Crystal & Symmetry & System & Method & Remark & Result \\
\hline
Sn16Rh4Ba3 & I4/mmm & - & r2SCAN & - & DOS at the Fermi level 0.45 per eV per atom \\
Al5InY6 & Immm & - & r2SCAN & - & interband contribution to ε2 at 3 eV 15; interband contribution to ε2 at 5 eV 4.1 \\
cubic YP (100)/cubic GaP (100) stack, lattice match 2 & - & - & r2SCAN+rVV10 & this method failed a lab check: work of separation & work of separation per unit area 1.26 J/m2 \\
ZrSeCl & Pmmn & - & r2SCAN+rVV10 & - & L* 55; a* value 21; b* 4; chroma C* 21 \\
Sb2O8STe & P-1 & - & r2SCAN & - & elastic modulus c24 3.8 GPa; elastic modulus c25 1.2 GPa; elastic modulus c26 -4.1 GPa; elastic modulus c34 8.2 GPa; elastic modulus c35 -4.4 GPa; elastic modulus c36 1.4 GPa \\
MgGeSe3 & Pm & bands: hse06, direction: fastest, kelvin: 300, field: 100, length: 50 & ensemble Monte Carlo (on r2SCAN's valleys corrected by HSE06) & with couplings borrowed from higher states & electron mobility parallel to the electric field (Monte Carlo) 230 cm²/(V s) \\
CuAg2HF6 & Pmn21 & - & r2SCAN & - & magnetization M 0.00 μB per atom \\
Sn2Na2RbBr7 & Imm2 & - & HSE06 & - & theoretical Eg 1.57 eV \\
PNTe & P1 & - & r2SCAN+rVV10 & - & E_f -0.15 eV atom⁻¹ \\
V2Ru3Ir3 & P-6m2 & - & r2SCAN & - & lattice parameter a 5.412 Å; c-axis length 4.289 Å \\
Al4VO7 & Cmcm & - & r2SCAN+U & - & TN 1.3 K; mean-field critical temperature 4.0 K; Curie-Weiss temperature θCW -6.5 K; bandwidth of the spin-wave dispersion 0.67 meV; highest magnon speed 0.36 km s⁻¹ \\
RbMnSn2Cl8 & P-1 & - & r2SCAN+U+rVV10 & - & magnetization M 0.33 μB per atom \\
ordered Cs0.5Rb0.5GaBr4 & R-3 & - & r2SCAN+rVV10 shifted to the HSE06 gap & - & refractive index extrapolated to infinite wavelength 1.75; electronic dielectric constant 3.05; RI at 589 nm 1.78; optical birefringence (λ → ∞) 0.006; refractive-index anisotropy at 589 nm 0.008; Abbe number (νd) 32 \\
PuCsHBr6 & P1 & - & r2SCAN+rVV10 & - & Pu-site μ_spin magnitude (incl. SOC) 3.78 μ_B \\
Cu3NiO6H6Br2 & R-3m & - & r2SCAN+U & - & theoretical Eg 1.16 eV \\
AgSi2P3 & Cmc21 & (110) surface & r2SCAN & - & surface ionization potential 5.59 eV \\
In0.375Ga0.625As0.875Sb0.125/GaAs1−xSbx (x = 0.4375) heterojunction, coherently strained to (001)-oriented InP & - & - & HSE06 + spin-orbit coupling & - & conduction band offset Ec(second layer) − Ec(first layer) 0.366 eV; valence band offset Ev(first layer) − Ev(second layer) -0.177 eV; theoretical bandgap of the first layer 0.502 eV; theoretical bandgap of the second layer 0.690 eV \\
Hf2LuCo9 & R-3m & - & PBEsol & - & DOS within ~0.4 eV of EF 1.338 states/eV per atom; spin polarisation of the electronic states near the Fermi level -45.61 %; maximum spin magnetic moment on a single atom 1.373 μ_B \\
ordered CdSnP0.5Sb1.5 & C2 & neutral Sn monovacancy, 32-atom supercell & HSE06 & - & theoretical largest spacing between adjacent energy levels near the Fermi level 0.526 eV; theoretical gap between the highest occupied and lowest unoccupied levels 0.526 eV \\
TlYSi2O6 & C2/c & - & r2SCAN + spin-orbit coupling & - & valence-band spin-splitting energy 0.00 meV; spin-splitting coefficient αVB 0.00 eV Å; CB spin splitting 0.00 meV; spin-splitting coefficient α for conduction electrons 0.00 eV Å \\
BaLaCdNbO6 & P1 & - & r2SCAN & - & atomic volume 14.4 Å³ per atom \\
a-B0.9Si0.1O1.55 on 4H-SiC & - & - & r2SCAN with hybrid band edges & a learned potential made the glass & valence-edge offset (barrier for holes) 3.758 eV \\
GaNi2Co & P4/mmm & - & PBEsol & - & atomic volume 11.0 Å³ per atom \\
Hg5Cs2 & C2/m & - & r2SCAN & - & theoretical energy gap including spin-orbit interaction 0.00 eV \\